Simulation summary

Crystal, Symmetry, Functional, Result
Ta2VCo2Ru, C2/m, MACE-MPA-0 (machine-learned potential), unit cell volume 168.2 Å³; number of atoms in the cell 12
Sn4PbSe5, "I4/mmm, No. 139", LDA, unit cell volume 517.8 Å³; number of formula units Z 2; volume per atom 25.89 Å³
Ag2GeS3, "Cmc2_1, No. 36", r2SCAN, conventional cell volume 537.4 Å³; number of formula units Z 4; volume per atom 22.39 Å³
AlGa2In3P6, "Cm, No. 8", LDA, volume of the conventional unit cell (24 atoms) 533.8 Å³
Sn3GaCa5, "P6_3/mcm, No. 193", r2SCAN, conventional cell volume 518.4 Å³; number of formula units Z 2
CdGaO4B, "Ccc2, No. 37", r2SCAN, volume of the conventional unit cell 727.4 Å³; number of atoms in the cell 56
NaIO2F2, "P2/c, No. 13", r2SCAN+rVV10, volume of the unit cell 188.6 Å³; number of formula units Z 2
CuCdS2, "R3m, No. 160", PET-OMat-S (machine-learned potential), "volume of the unit cell (hexagonal axes, Z = 3) 258.1 Å³"
PaDyO4, "P4_2/mmc, No. 131", r2SCAN, unit cell volume (24 atoms) 307.7 Å³
Pt3B2, R-3c, r2SCAN, volume of the conventional unit cell (hexagonal axes) 368.4 Å³; number of formula units Z 6; volume per atom 12.28 Å³
MgInAsSe, R3m, HSE06, volume of the conventional unit cell (hexagonal axes) 332.4 Å³; number of formula units Z 3
Al4Sb3P, P-43m, r2SCAN, unit-cell volume 215.8 Å³; number of formula units Z 1; volume per atom 26.97 Å³
C2O4N4S3, C2/c, HSE06+D3, unit cell volume (Z = 4) 795.6 Å³; volume per atom 15.30 Å³
Zn4La2GeSi3, "P-4m2, No. 115", r2SCAN, cell volume V 190.8 Å³; number of formula units Z 1
ZnNi2Mg5Sb2Te4, "R3m, No. 160", r2SCAN, volume of the conventional unit cell (hexagonal axes) 955.5 Å³; number of formula units Z 3; volume per atom 22.75 Å³
IrPt5Ge2Si, "Pm, No. 6", MACE-MPA-0 (machine-learned potential), volume of the unit cell (9 atoms) 138.5 Å³
RbPbSbBr2Cl4, C2, r2SCAN, unit cell volume (Z = 2) 670.3 Å³; volume per atom 37.24 Å³
ZnCaBa4, "P4/mmm, No. 123", r2SCAN+SOC, unit cell volume (Z = 1) 304.8 Å³
D022 Al3Ti, -, TM, volume of the conventional unit cell 124.0 Å³; number of formula units Z 2
V3Co2O10, "P-1, No. 2", r2SCAN, unit cell volume (15 atoms) 137.6 Å³; volume per atom 9.170 Å³
Cd3MgTeSe3, "R3m, No. 160", MACE-MPA-0+D3(BJ) (machine-learned potential), volume of the unit cell (hexagonal axes) 712.4 Å³; number of atoms in the cell 24
BeBaPH, "P3m1, No. 156", r2SCAN+rVV10, conventional cell volume 68.88 Å³; number of atoms in the cell 4
NaSi2BO6, P-1, r2SCAN, volume of the unit cell (Z = 2) 173.6 Å³; volume per atom 8.680 Å³
TiMn2Sr6Ge3O18, "Pmmm, No. 47", r2SCAN, unit cell volume (30 atoms) 333.6 Å³
AlInSb2, "P3m1, No. 156", PBEsol, cell volume 127.4 Å³; number of formula units Z 1; volume per atom 31.85 Å³
TlVO2(SO4)·3H2O, "P2_1, No. 4", r2SCAN, volume of the conventional unit cell (36 atoms) 388.1 Å³
Al3As2Sb, "Imm2, No. 44", PBEsol, volume of the unit cell 298.8 Å³; number of atoms in the cell 12
Rh2TmP2, "I4/mmm, No. 139", r2SCAN, unit cell volume 151.3 Å³; number of formula units Z 2
Ti4Mg2CN, "P-3m1, No. 164", r2SCAN, cell volume V 120.2 Å³; number of atoms in the cell 8
LiNbO3-type MgTiO3, R3c, HSE06, volume of the conventional unit cell (hexagonal axes) 303.7 Å³; number of formula units Z 6
BaTa2O3(AsO4)2, R32, r2SCAN, volume of the conventional unit cell (hexagonal axes) 700.8 Å³; number of atoms in the cell 48
Zn3Y2Sr, "P4/mmm, No. 123", r2SCAN, unit-cell volume (6 atoms) 147.3 Å³